Simulation summary

Crystal, Space group, Case, Functional, Remark, Result
monoclinic CaO2, C2/c, S incorporated on the O sublattice (S_{O}), r²SCAN with HSE06 band edges, -, unpaired electrons (charge +2) 0.00; unpaired electrons (charge +1) 1; unpaired electrons (charge 0) 0.00
monoclinic V2Te2O9, P21/c, "missing vanadium atom (Va_{V}), 4e (0.29, 0.54, 0.26)", r²SCAN with HSE06 band edges, -, unpaired electrons (charge +3) 0.00; unpaired electrons (charge +2) 1; unpaired electrons (charge +1) 0.00; unpaired electrons (charge 0) 1; unpaired electrons (charge -1) 0.00; unpaired electrons (charge -3) 0.00
tetragonal Na2UF8, I4/mmm, missing Na atom (v_{Na}), r²SCAN with HSE06 band edges, -, unpaired electrons (charge +1) 0.00; unpaired electrons (charge 0) 1; unpaired electrons (charge -1) 0.00
tetragonal AgCuGa2Se4, I-4, "Cu-on-Ga antisite (Cu_{Ga}), Wyckoff position 2d (0, 0.5, 0.75)", r²SCAN with HSE06 band edges, further charges may be stable, unpaired electrons (charge 0) 2; unpaired electrons (charge -1) 1; unpaired electrons (charge -2) 0.00
orthorhombic ordered MgSn0.5Ge0.5N2, Pmn21, Li incorporated on the Mg sublattice (Li_{Mg}), r²SCAN with HSE06 band edges, further charges may be stable, unpaired electrons (charge 0) 1; unpaired electrons (charge -1) 0.00
anhydrite (CaSO4), Cmcm, Mg on Ca's site, r²SCAN with HSE06 band edges, -, unpaired electrons (charge +1) 1; unpaired electrons (charge 0) 0.00; unpaired electrons (charge -2) 0.00
orthorhombic BaCu6Ge2S8, Pbcm, "N incorporated on the S sublattice (N_{S}), Wyckoff position 4d (0.42, 0.77, 0.25)", r²SCAN with HSE06 band edges, further charges may be stable, unpaired electrons (charge 0) 1; unpaired electrons (charge -1) 0.00
tetragonal PbTeO3, -, H interstitial (H_{i}), r²SCAN with HSE06 band edges, -, unpaired electrons (charge +1) 0.00; unpaired electrons (charge 0) 1; unpaired electrons (charge -1) 0.00
monoclinic ordered ZnSiSb0.5As1.5, C2, missing Zn atom (v_{Zn}), r²SCAN with HSE06 band edges, -, unpaired electrons (charge -1) 1; unpaired electrons (charge -2) 0.00
Hf3O3N2, Cm, interstitial O, r²SCAN with HSE06 band edges, further charges may be stable, unpaired electrons (charge +1) 1; unpaired electrons (charge 0) 0.00; unpaired electrons (charge -2) 0.00
orthorhombic Mg2(BO3)F, Pnma, "missing Mg atom (v_{Mg}), 4c position, (x, y, z) = (0.13, 0.25, 0.57)", r²SCAN with HSE06 band edges, further charges may be stable, unpaired electrons (charge -1) 1; unpaired electrons (charge -2) 0.00
rhombohedral B4C, -, "missing B atom (v_{B}), Wyckoff site 18h, x = 0.17, y = 0.83, z = 0.14", r²SCAN with HSE06 band edges, -, unpaired electrons (charge +1) 0.00; unpaired electrons (charge 0) 1; unpaired electrons (charge -1) 0.00
Bi12SnO20, I23, Mn on Sn's site, r²SCAN with HSE06 band edges, "Its formation energy is below zero at every Fermi level, so either the crystal takes up this defect in bulk, or a competing phase that would limit it isn't listed", unpaired electrons (charge +3) 0.00; unpaired electrons (charge +2) 1; unpaired electrons (charge +1) 2; unpaired electrons (charge -2) 5
monoclinic LaVO4, -, missing vanadium atom (Va_{V}), r²SCAN with HSE06 band edges, -, unpaired electrons (charge +2) 1; unpaired electrons (charge +1) 0.00; unpaired electrons (charge 0) 1; unpaired electrons (charge -2) 1; unpaired electrons (charge -3) 0.00
spinel Y2MgS4, -, Ni incorporated on the Mg sublattice (Ni_{Mg}), r²SCAN with HSE06 band edges, -, unpaired electrons (charge +1) 3; unpaired electrons (charge 0) 2; unpaired electrons (charge -1) 1
monoclinic As2Se3, P21/c, "Se vacancy, site 4e at 0.13 0.62 0.6", r²SCAN+rVV10 with HSE06 band edges, further charges may be stable, unpaired electrons (charge +2) 0.00; unpaired electrons (charge 0) 0.00; unpaired electrons (charge -1) 1